LiSi in P4/mmm was studied in DFT (r2SCAN), where its cell volume V equals 27.40 Å³, its number of atoms in the cell equals 2 and its volume per atom equals 13.70 Å³.
Within PET-MAD-S 1.6 (machine-learned potential), RbLiHgF6 in P312 is found to have a cell volume V (9 atoms) of 156.4 Å³ and a volume per atom of 17.37 Å³.
Al2CuZn2Te6 in P1 was studied in DFT-PBEsol, where its cell volume V (Z = 1) equals 313.9 Å³.
Within DFT (r2SCAN), Ca7K in Fm-3m is found to have a cell volume V (32 atoms) of 1454 Å³.
Within DFT-PBE, KW3O9 in P6mm is found to have a cell volume V (Z = 1) of 185.7 Å³ and a volume per atom of 14.28 Å³.
Within DFT (r2SCAN), CmIr2 in Fd-3m is found to have a cell volume V of 437.5 Å³ and a number of atoms in the cell of 24.
Within DFT-PBEsol, RbCs3S2 in P-4m2 is found to have a cell volume V (6 atoms) of 250.7 Å³.
SnGa2CdAs4 in I-42m was studied in HSE06+D3, where its cell volume V (Z = 2) equals 391.7 Å³.
Hg2SeTe in R3m was studied in PET-OMat-S (machine-learned potential), where its cell volume V (hexagonal axes) equals 812.9 Å³ and its number of formula units Z equals 6.
Within PET-OMat-S (machine-learned potential), In13C2 in R-3m is found to have a cell volume V (hexagonal axes, 45 atoms) of 1343 Å³ and a volume per atom of 29.84 Å³.
Within PBE+U, CoCO3 in R-3c is found to have a cell volume V (hexagonal axes) of 289.2 Å³ and a number of atoms in the cell of 30.
GaPd2Sc in P63/mmc was studied in r2SCAN+D3(BJ), where its cell volume V (Z = 2) equals 133.4 Å³.